DFT results

1. β-AlGaO3/β-Al1.25In0.25Ga0.5O3 on β-Ga2O3(010): a dielectric-dependent hybrid + spin-orbit coupling conduction-band offset (β-Al$_{1.25}$In$_{0.25}$Ga$_{0.5}$O$_3$ minus β-AlGaO$_3$) -0.315 eV, theoretical band gap E$_g$ of β-AlGaO$_3$ 6.116 eV, theoretical band gap E$_g$ of β-Al$_{1.25}$In$_{0.25}$Ga$_{0.5}$O$_3$ 5.919 eV
2. In$_x$Ga$_{1-x}$P (x = 0.5)/In$_{0.625}$Al$_{0.25}$Ga$_{0.125}$As$_{0.25}$P$_{0.75}$ heterostructure, pseudomorphic on GaAs(001): HSE06 + spin-orbit coupling conduction-band offset (In$_{0.625}$Al$_{0.25}$Ga$_{0.125}$As$_{0.25}$P$_{0.75}$ minus In$_{0.5}$Ga$_{0.5}$P) -0.0380 eV, valence-band offset (In$_{0.5}$Ga$_{0.5}$P minus In$_{0.625}$Al$_{0.25}$Ga$_{0.125}$As$_{0.25}$P$_{0.75}$) -0.0983 eV, theoretical band gap E$_g$ of In$_{0.5}$Ga$_{0.5}$P 1.94 eV, theoretical band gap E$_g$ of In$_{0.625}$Al$_{0.25}$Ga$_{0.125}$As$_{0.25}$P$_{0.75}$ 1.80 eV
3. Ca$_x$Pb$_{1-x}$SnO$_3$ (x = 0.5)/CaSnO$_3$ heterostructure, pseudomorphic on TbScO$_3$(001): a dielectric-dependent hybrid + spin-orbit coupling (remark: this method failed a lab check: barrier for electrons) conduction-band offset (CaSnO$_3$ minus Ca$_{0.5}$Pb$_{0.5}$SnO$_3$) -0.0140 eV
4. AlAs$_{1-x}$Sb$_x$ (x = 0.125)/In$_{0.25}$Al$_{0.5}$Ga$_{0.25}$As$_{0.9375}$Sb$_{0.0625}$ heterostructure, pseudomorphic on GaAs(001): HSE06 + spin-orbit coupling conduction-band offset (In$_{0.25}$Al$_{0.5}$Ga$_{0.25}$As$_{0.9375}$Sb$_{0.0625}$ minus AlAs$_{0.875}$Sb$_{0.125}$) 0.145 eV, valence-band offset (AlAs$_{0.875}$Sb$_{0.125}$ minus In$_{0.25}$Al$_{0.5}$Ga$_{0.25}$As$_{0.9375}$Sb$_{0.0625}$) -0.226 eV, theoretical band gap E$_g$ of AlAs$_{0.875}$Sb$_{0.125}$ 1.62 eV, theoretical band gap E$_g$ of In$_{0.25}$Al$_{0.5}$Ga$_{0.25}$As$_{0.9375}$Sb$_{0.0625}$ 1.54 eV